{"formula": "TaMoCo5Pt", "sg": "C2", "xc": "PBEsol+DMFT", "γel [mJ/(mol K²)]": 32.896}
{"formula": "FeAl (iron monoaluminide)", "sg": "Imma", "case": "under 2 GPa pressure", "xc": "PBEsol+DMFT", "γel [mJ/(mol K²)]": 22.68}
{"formula": "amorphous As26Se24Te50", "xc": "r2SCAN+rVV10", "remark": "a learned potential made the glass", "vibrational entropy at 300 K [k_B per atom]": 5.65, "E_ZPE [meV/atom]": 20.9}
{"formula": "Rh3Sn", "sg": "P63/mmc", "xc": "PBEsol+DMFT", "γel [mJ/(mol K²)]": 9.448}
{"formula": "CeEuPt2Ge4", "sg": "Amm2", "xc": "r²SCAN", "E_above_hull [meV/atom]": 2, "E_coh per atom [eV per atom]": 5.03, "DOS at the Fermi level [per eV per atom]": 0.59, "bare Sommerfeld coefficient [mJ/(mol K²)]": 11.04, "theoretical density [g/cm³]": 9.71}
{"formula": "CuNiHfSc", "sg": "F-43m", "xc": "r²SCAN", "E_above_hull [meV/atom]": 85, "E_coh per atom [eV per atom]": 5.03, "DOS at the Fermi level [per eV per atom]": 0.60, "bare Sommerfeld coefficient [mJ/(mol K²)]": 5.68, "theoretical density [g/cm³]": 8.85, "spin-orbit-corrected formation energy per atom [eV per atom]": -0.305}
{"formula": "CaMnTiP3O12", "sg": "Cc", "xc": "r2SCAN+U", "entropy of lattice vibrations at 50 K [J/(mol K)]": 22, "entropy of lattice vibrations at 100 K [J/(mol K)]": 76, "entropy of lattice vibrations at 200 K [J/(mol K)]": 196, "entropy of lattice vibrations at 298 K [J/(mol K)]": 301, "entropy of lattice vibrations at 600 K [J/(mol K)]": 542, "entropy of lattice vibrations at 1000 K [J/(mol K)]": 751}
{"formula": "Y6PtSe3S2", "sg": "C2/m", "xc": "r²SCAN", "E_above_hull [meV/atom]": 14, "E_coh per atom [eV per atom]": 5.66, "DOS at the Fermi level [per eV per atom]": 0.45, "bare Sommerfeld coefficient [mJ/(mol K²)]": 12.8, "theoretical density [g/cm³]": 6.11, "spin-orbit-corrected formation energy per atom [eV per atom]": -2.002}
{"formula": "Au3MgSr2Sb4", "sg": "P-4m2", "xc": "r2SCAN+rVV10", "E_above_hull [meV/atom]": 115, "E_coh per atom [eV per atom]": 3.46, "DOS at the Fermi level [per eV per atom]": 0.14, "bare Sommerfeld coefficient [mJ/(mol K²)]": 3.2, "theoretical density [g/cm³]": 8.16, "spin-orbit-corrected formation energy per atom [eV per atom]": -0.626}
{"formula": "NbVMo6", "sg": "Amm2", "xc": "r²SCAN", "E_above_hull [meV/atom]": 15, "E_coh per atom [eV per atom]": 5.69, "DOS at the Fermi level [per eV per atom]": 0.48, "bare Sommerfeld coefficient [mJ/(mol K²)]": 8.96, "theoretical density [g/cm³]": 9.59}
{"formula": "AlRh2Ta", "sg": "I4/mmm", "xc": "PBEsol+DMFT", "γel [mJ/(mol K²)]": 3.808}
{"formula": "CoY2Ge2", "sg": "C2/m", "xc": "r²SCAN", "E_above_hull [meV/atom]": 16, "E_coh per atom [eV per atom]": 4.92, "DOS at the Fermi level [per eV per atom]": 0.54, "bare Sommerfeld coefficient [mJ/(mol K²)]": 6.40, "theoretical density [g/cm³]": 6.40}
{"formula": "Al2Ir2FeTi2Mg", "sg": "P-4m2", "xc": "r²SCAN", "E_above_hull [meV/atom]": 51, "E_coh per atom [eV per atom]": 5.36, "DOS at the Fermi level [per eV per atom]": 0.48, "bare Sommerfeld coefficient [mJ/(mol K²)]": 9.04, "theoretical density [g/cm³]": 8.86, "spin-orbit-corrected formation energy per atom [eV per atom]": -0.707}
{"formula": "D019 Co3W", "sg": "P6_3/mmc", "xc": "r²SCAN", "isochoric molar heat capacity at 50 K [J/(mol K)]": 15.2, "isochoric molar heat capacity at 100 K [J/(mol K)]": 50.8, "isochoric molar heat capacity at 200 K [J/(mol K)]": 82.4, "isochoric molar heat capacity at 298 K [J/(mol K)]": 91.2, "isochoric molar heat capacity at 600 K [J/(mol K)]": 97.6, "isochoric molar heat capacity at 1000 K [J/(mol K)]": 98.8}
{"formula": "MnLa3C3", "sg": "Cmcm", "xc": "r²SCAN", "E_above_hull [meV/atom]": 94, "E_coh per atom [eV per atom]": 5.61, "DOS at the Fermi level [per eV per atom]": 0.44, "bare Sommerfeld coefficient [mJ/(mol K²)]": 7.21, "theoretical density [g/cm³]": 6.44}
{"formula": "FeNb2S6", "sg": "C2/m", "xc": "r2SCAN+rVV10", "E_above_hull [meV/atom]": 75, "E_coh per atom [eV per atom]": 5.04, "DOS at the Fermi level [per eV per atom]": 0.17, "bare Sommerfeld coefficient [mJ/(mol K²)]": 3.51, "theoretical density [g/cm³]": 4.17}